Calculated properties

* TiAl(110) (P4/mmm)/Te(101̄0) (P3₁21): r2SCAN+rVV10 shortest distance across the interface 2.62 Å, interfacial dipole -0.36 eV
* GdAlO₃(110) (Pnma) covered by Pt(111) (Fm3̄m): r2SCAN+rVV10 with HSE06 band edges (remark: this method failed a lab check: a barrier's change between two metals on one substrate; 4f levels left out) electron barrier height 3.80 eV, hole barrier height 3.04 eV
* Y₅CuS₄ in C2/m: HSE06 thermal-conductivity-weighted median phonon mean free path at room temperature from HSE06 BTE calculations 76.5 nm, relative contribution of four-phonon processes to the scattering of heat-carrying modes at room temperature, from the Boltzmann transport equation with HSE06 7.7 %
* Ba2MnZrO6 in Fm-3m: r2SCAN+U shifted to the HSE06 gap absorption threshold for vertical transitions at α = 10 μm⁻¹ 3.79 eV, linear absorption coefficient (direct transitions, 589 nm) 0.00 per μm, ideal solar cell efficiency for a 0.5 μm thick absorber with direct absorption only 0.6 %
* Ca₂(Se₂O₅)(SeO₃) in P1̄, yttrium-for-calcium substitution (Y_Ca), site 2i at 0.26 0.54 0.65, in the growth that favours it most: r2SCAN with HSE06 band edges (remark: further charges may be stable) formation energy for EF in the middle of the band gap 0.52 eV
* Cr(BF4)F in C2/c: r2SCAN+U Cr-site Vzz -4.60 ×10²¹ V/m², ηQ(Cr) 0.36, absolute value of eQV_zz/h at the chromium nucleus 16.7 MHz, max. NQR freq. (Cr) 8.52 MHz, B-site Vzz 0.41 ×10²¹ V/m², ηQ(B) 0.98
* amorphous W67Ni33: r2SCAN (remark: a learned potential made the glass; some cells are partly ordered; this method failed its lab check) κe + κL at 100 K 2.20 W/(m·K), κe + κL at 150 K 3.13 W/(m·K), κe + κL at 200 K 4.04 W/(m·K), κe + κL at 250 K 4.94 W/(m·K), κe + κL at 400 K 7.65 W/(m·K), κe + κL at 500 K 9.48 W/(m·K)
* Cs2CuFeBr6 in I4/mmm: r2SCAN+U+rVV10 me* (DOS) 1.8 m₀, NC (300 K) 6.2e+19 cm⁻³, E(next same-spin CB) − E(lowest CB) 0.45 eV, hole effective mass 0.65 m₀, mdh* 1.8 m₀, effective density of states in the valence band at room temperature 6.2e+19 cm⁻³
* Ba₃InSb₃ in Cmce: r2SCAN+rVV10 me* (DOS) 0.47 m₀, NC (300 K) 8.2e+18 cm⁻³, energy difference between the first and second conduction bands 0.28 eV, hole effective mass 0.52 m₀, mdh* 0.63 m₀, effective density of states in the valence band at room temperature 1.3e+19 cm⁻³
* Cd₂Hg₃ZnS₆ in Cm, at 4 GPa: HSE06 computed direct band gap 1.380 eV
* Sn4Bi in R-3m: r2SCAN+rVV10 avg. Bader charge (Sn) 0.01 e, avg. Bader charge (Bi) -0.03 e
* AlGaN₂(100) (Pmc2₁) [wurtzite (11-20)]/ZnGa₂S₄(100) (I4̄): r2SCAN+rVV10 work per unit area to separate the interface into two free surfaces 0.495 J m-2, shortest distance across the interface 2.40 Å, interfacial dipole 0.529 eV
* Ba₂BeAs₂ in Ibam: r2SCAN+rVV10 Be–As nearest-neighbor distance 2.42 Å, Ba–Be nearest-neighbor distance 3.18 Å
* Pnma GdScO3(001) on Fd-3m MgAl2O4(110): r2SCAN+rVV10 work per unit area to separate the interface into two free surfaces 2.70 J m-2, shortest distance across the interface 1.77 Å, interfacial dipole -0.83 eV
* K₃Ni₂O₄ in Cmcm: r2SCAN+U (remark: the magnetic order is undecided) largest atom-resolved magnetic moment 0.76 μB, saturation magnetisation μ_0M_s 0.08 T, energy gain of the FM state over the most stable alternative spin configuration 0.0 meV per magnetic atom
* mitscherlichite (K₂CuCl₄·2H₂O), (1 1 0)-oriented surface, a half-occupied layer of K termination above Cl, from the bulk band edges: r2SCAN surface electron affinity 4.24 eV